Ba<sub>4</sub>TeS<sub>3</sub> in Cmmm | r²SCAN+rVV10 | rms displacement along one axis at 298 K (Ba) 0.106 Å | rms displacement along one axis at 298 K (Te) 0.101 Å | rms displacement along one axis at 298 K (S) 0.110 Å